With PBE+U, we obtain for MgNiCr3O8 in P21 (remark: another spin order may be lower) a net moment of 4.00 μB/formula unit.

With DFT (r2SCAN), we obtain for CrInFe₂Se₆ in P2₁/m (remark: the magnetic order is undecided) a net moment of 2.98 μB/formula unit.